DFT results

We ran AMSET, without screening, in r²SCAN with spin-orbit coupling on BaIn₂Sb₄ (space group Pnma, #62) (temperature: 600, carriers: electrons, doping: 19) and found that its AMSET thermopower at n = 10¹⁹ cm⁻³ and T = 600 K is -309 uV/K.